First-principles data

At the vdW-DF-cx level, NbTaW2 in P4/mmm, tetragonal shows a unit cell volume (4 atoms) of 66.48 Å³ and a volume per atom of 16.62 Å³. At the rigid-ion Morse (force field) level, normal spinel magnesium orthostannate shows a unit cell volume (56 atoms) of 649.5 Å³. According to PBEsol, N2ScY in R-3m, rhombohedral has a unit cell volume (hexagonal axes) of 152.0 Å³, a number of formula units Z of 3 and a volume per atom of 12.67 Å³. At the PBEsol level, SbGaPAs in R3m shows a unit cell volume (hexagonal axes) of 638.0 Å³, a number of atoms in the cell of 24 and a volume per atom of 26.58 Å³. According to r2SCAN+rVV10, C2LaLiO6 in C2/c, monoclinic has a unit cell volume of 447.2 Å³ and a number of atoms in the cell of 40. At the r2SCAN+D3(BJ)+SOC level, In3Ru2Ta3 in P-62m, hexagonal shows a unit cell volume of 143.1 Å³ and a number of atoms in the cell of 8. At the r2SCAN+U level, BaCuFeF6 in P212121 shows a unit cell volume (36 atoms) of 524.2 Å³ and a volume per atom of 14.56 Å³. According to PBE, aluminum arsenide (AlAs) has a unit cell volume of 190.3 Å³ and a number of atoms in the cell of 8.